1T-VTe2 (space group P-3m1) / PBE+D3(BJ) / cell volume V 69.89 Å³ / number of formula units Z 1 / volume per atom 23.30 Å³
Ti2NiPd5 (space group I4/mmm) / r²SCAN / cell volume V (Z = 2) 228.0 Å³
calcium zinc silicide CaZnSi (space group P63/mmc) / PET-OMAD-S (machine-learned potential) / cell volume V 122.2 Å³ / number of formula units Z 2 / volume per atom 20.36 Å³
La2Co3RuGe4 (space group P-4m2) / r²SCAN / cell volume V (Z = 1) 176.6 Å³ / volume per atom 17.66 Å³
lanthanum titanium nickel oxide La2TiNiO6 (space group R-3) / PBEsol / cell volume V (hexagonal axes, Z = 3) 352.7 Å³
hafnium niobium ruthenium nitride HfNb2RuN4 (space group P3m1) / HSE06 / cell volume V 86.50 Å³ / number of atoms in the cell 8
Sc-Ni-Ir-Sn compound ScNiIrSn (space group F-43m) / r²SCAN / cell volume V 256.3 Å³ / number of formula units Z 4 / volume per atom 16.02 Å³
Ta3Au2 (space group I4/mmm) / r²SCAN / cell volume V (Z = 2) 175.5 Å³
ordered CaSe0.25S0.5Te0.25 (space group Pmmm) / BEEF-vdW / cell volume V (8 atoms) 217.2 Å³ / volume per atom 27.15 Å³
Ca-La-Rh-Ni compound CaLaRhNi (space group Amm2) / PET-OMat-S (machine-learned potential) / cell volume V 183.0 Å³ / number of atoms in the cell 8
magnesium hafnium fluoride MgHfF6 (space group R-3) / r2SCAN+rVV10 / cell volume V (hexagonal axes, Z = 3) 324.2 Å³
cobalt nickel gallium germanide CoNi3Ga4Ge4 (space group I-42m) / PBEsol / cell volume V (24 atoms) 341.5 Å³ / volume per atom 14.23 Å³